With a calculation of effective masses (r²SCAN on HSE06's structure, without spin-orbit coupling), we obtain for LaTiO2N (lanthanum titanium oxynitride) (space group Ima2) a hole mass in the lightest direction of 0.34 mₑ, a hole mass in the heaviest direction of 22.84 mₑ, a holes' distance to the next band at their edge of 0.98 eV, an electrons' least distance to the next band, among the states near their edge of 0.04 eV, a holes' least distance to the next band, among the states near their edge of 0.67 eV and a mean mass of the heavier carrier in r2SCAN of 0.96 mₑ.

Calculations on Sr2AlSbO6 (space group Fm-3m) with G0W0@r²SCAN, before the exciton yield a calculated band gap by G0W0, before the exciton of 5.07 eV.